Computed values

With DFT-PBEsol, we obtain for YCs2SbTe4 (space group P2/m, No. 10) a cell volume V (Z = 1) of 304.9 Å³.
Calculations on HfGeSi2O8 (space group P3m1) with DFT-PBE yield a cell volume V (12 atoms) of 254.2 Å³ and a volume per atom of 21.18 Å³.
Calculations on WIn2O3 (space group P-1, No. 2) with hybrid DFT (HSE06) yield a unit cell volume of 1173 Å³ and a number of formula units Z of 12.
Calculations on Al2W2S5O3 (space group Imm2, No. 44) with DFT-PBEsol yield a volume of the unit cell (24 atoms) of 357.8 Å³.
Calculations on NiZnO2 (space group Fd-3m, No. 227) with r²SCAN+U yield a unit-cell volume (64 atoms) of 604.8 Å³.
With DFT (r2SCAN), we obtain for NiTi (space group P31m, No. 157) a conventional cell volume of 239.8 Å³, a number of atoms in the cell of 18 and a volume per atom of 13.32 Å³.
With DFT (r2SCAN), we obtain for K3FeS3 (space group C2/m) a unit cell volume of 791.0 Å³, a number of atoms in the cell of 28 and a volume per atom of 28.25 Å³.
With MACE-MPA-0 (machine-learned potential), we obtain for FeV (space group C2/c, No. 15) a cell volume V (Z = 4) of 96.28 Å³ and a volume per atom of 12.03 Å³.